1. TlGaBr4 [P2_1/c]: r²SCAN+rVV10 electrons per atom (filled shells, Br 4p) 5.3, band centre from the valence band top (filled shells, Br 4p) -1.45 eV